DFT results

strontium zinc sulfide (Sr4ZnS5) (I4/mmm, tetragonal) / HSE06 / unit-cell volume (Z = 2) 512.3 Å³ / volume per atom 25.61 Å³
cesium silver zinc selenide (CsAgZnSe2) (Cmme, orthorhombic) / r²SCAN+D4 / unit-cell volume (20 atoms) 576.0 Å³ / volume per atom 28.80 Å³